Compound  Symmetry  Functional  Remark  Net magnetic moment [μB per formula unit]
AlLuCaO$_{4}$  Pc, no. 7  r²SCAN  -  0.00
Sr3Ti2VN6  P4/nmm  r²SCAN  -  0.00
NiBN  R3m, no. 160  r²SCAN  -  0.70
BeLi$_{2}$S$_{2}$  Fdd2, no. 43  r2SCANh  -  0.00
AlTi$_{2}$N  P6$_{3}$/mmc, no. 194  r²SCAN  -  0.00
Ru$_{3}$Ge$_{2}$  Pnma, no. 62  r²SCAN  -  0.00
Sn$_{6}$Co$_{4}$Ba  I$\bar{4}$2m, no. 121  r²SCAN  -  2.00
V$_{2}$MnNa$_{2}$O$_{7}$  P$\bar{4}$2$_{1}$m, no. 113  r²SCAN  another spin order may be lower  4.99